Calculated properties

F4Rb2V (I4/mmm, No. 139) (moments aligned in the same direction) was studied in r²SCAN, where its computed band gap E_g equals 1.46 eV.
Within HSE06, BrIn2IrSn (P4/mmm, No. 123) is found to have a computed band gap E_g of 0.27 eV.
Ag2CoSe6V2 (C2/m, No. 12) was studied in r²SCAN, where its computed band gap E_g equals 0.00 eV.
Within r2SCAN+rVV10, HfK2MgSe4 (P2/m, No. 10) is found to have a computed band gap E_g of 1.32 eV.